(112̄4)-oriented Al₃Ca surface (#194) by DFT-r2SCAN -> E_surf 0.9 J/m^2
(011)-oriented CoSm₂BaO₅ surface (#71), terminated by a half layer of Ba over O by r2SCAN+U -> E_surf 1.1 J/m^2
(011̄5)-oriented AlFe₂Y surface (#166) by DFT-r2SCAN -> E_surf 1.7 J/m^2
(110)-oriented RuV₈ surface (#139), 12.6 Å thick film by MACE-MPA-0 (machine-learned potential) -> E_surf 2.6 J/m^2
(011)-oriented Ag₂Mg₁₀Y surface (#69) by DFT-r2SCAN -> E_surf 0.9 J/m^2
(101̄0)-oriented Ni₃MgB₂ surface (#181), nonmagnetic calculation by DFT-r2SCAN -> E_surf 2.0 J/m^2
FeCo4Ni7 (P-1), (100) surface by DFT-r2SCAN -> E_surf 2.2 J/m^2
(0001)-oriented ZnLaAsO surface (#166), terminated by Zn over As by DFT-r2SCAN -> E_surf 0.5 J/m^2
Ce2SnO2 (I4/mmm), (102) surface by DFT-r2SCAN -> E_surf 0.8 J/m^2
(111)-oriented FePrGe₃ surface (#107) by DFT-r2SCAN -> E_surf 1.1 J/m^2
(110)-oriented Re₂TlKO₈ surface (#31) by DFT-r2SCAN -> E_surf 0.2 J/m^2
(011̄5)-oriented MgLa₂SiO₆ surface (#148) by DFT-PBEsol -> E_surf 1.4 J/m^2
CsAgTe (R-3), (10-11) surface by r2SCAN+rVV10 -> E_surf 0.2 J/m^2
(001)-oriented W₂TaB surface (#59) by DFT-r2SCAN -> E_surf 4.1 J/m^2
(010)-oriented Sn₂In₂Ag₅ surface (#2), 10.2 Å thick film by DFT-PBEsol -> E_surf 0.7 J/m^2
(311)-oriented Zn₃V₃N surface (#227) by DFT-r2SCAN -> E_surf 2.1 J/m^2
(101)-oriented ZnAg₂Ca₃ surface (#123), 3.4 Å thick film by r2SCAN+SOC (remark: doubtful: it includes the strain energy of another functional's geometry) -> E_surf 0.8 J/m^2
(213̄1)-oriented BaCs₄I₆ surface (#167) by DFT-r2SCAN -> E_surf 0.1 J/m^2
(101̄0)-oriented alpha-Al₄SiC₄ surface by DFT-r2SCAN -> E_surf 1.8 J/m^2
(111)-oriented Bi₃Ca₂Ba₂ surface (#12) by r2SCAN+rVV10 -> E_surf 0.5 J/m^2
(112̄0)-oriented MoTa₂N₃ surface (#187), 8.7 Å thick film by DFT-HSE06 (remark: doubtful: it includes the strain energy of another functional's geometry) -> E_surf 2.7 J/m^2
(001)-oriented Bi₉Co₂La₉ surface (#139) by DFT-PBEsol -> E_surf 0.6 J/m^2
(0001)-oriented Ag₇Pd₂ surface (#162), 6.9 Å thick film by DFT-PBEsol -> E_surf 1.1 J/m^2
C10H18N2O7 (Pc), (010) surface, ending in half a plane of H over HO (out of CHO), H (out of CH), CH, CH (out of CH2), C (out of CH3), H, O, C (out of CON), ON (out of CON), 3 H (out of CH3), H (out of CH2), C (out of CH), C (out of CHO), H, half a plane of H and H by r2SCAN+rVV10 -> E_surf 0.3 J/m^2
(110)-oriented B2 AlNi surface (#221), nonmagnetic calculation by DFT-r2SCAN -> E_surf 1.8 J/m^2
(310)-oriented NbHf₃O surface (#221) by DFT-r2SCAN -> E_surf 2.1 J/m^2
(101)-oriented CuLaBaSe₃ surface (#62), terminated by Cu over a half layer of Se and Se by r2SCAN+rVV10 -> E_surf 0.7 J/m^2
(211)-oriented skutterudite RhAs₃ surface, terminated by a half layer of Rh over As by DFT-r2SCAN -> E_surf 1.4 J/m^2
chalcopyrite CuBSe2 (I-42d), (110) surface, ending in Se over CuB by DFT-r2SCAN -> E_surf 0.3 J/m^2
(112̄1)-oriented ReW₃Zr₂ surface (#194) by DFT-r2SCAN -> E_surf 3.2 J/m^2
CoV (P63/mmc), (10-10) surface, 12.2 Å film by DFT-r2SCAN (remark: doubtful) -> E_surf 2.8 J/m^2
(121̄)-oriented Cd₇Mg₈SrTe₄Se₁₂ surface (#1) by DFT-r2SCAN -> E_surf 0.4 J/m^2